Calculated properties

- monoclinic Na2Ca3PaTe6 (C2/m): r2SCAN+rVV10 mean electron effective mass 11.00 electron masses
- LaCu3Si2 (C2/m): r2SCAN states at the Fermi level 0.31 per eV per atom
- tetragonal BaSeO4 (I4_1/a): r2SCAN electron mass (in the ab plane) 0.57 m_e, electron mass (along c) 0.48 m_e
- triclinic Sr3Bi2V3O14 (P-1): r2SCAN bulk modulus 63 GPa
- orthorhombic TaV2WMo5 (Cmc2_1): r2SCAN states at Fermi level with spin-orbit coupling 0.50 per eV per atom
- Mg3SnTe4 (P4/mmm): PBEsol elastic constant C44 22.69 GPa, Poisson's ratio (Hill average) 0.249, longitudinal speed of sound in a polycrystal 4.072 km/s, transverse speed of sound in a polycrystal 2.356 km/s, elastic Debye temperature 258.6 K
- trigonal Co2PtSb6 (P-31m): r2SCAN formation energy -0.17 eV per atom
- Cs2GeP2 (Ibam), -2.4% biaxial strain in the (100) plane: HSEsol+SOC lowest optical phonon at the zone centre (negative if imaginary) 42.54 cm⁻¹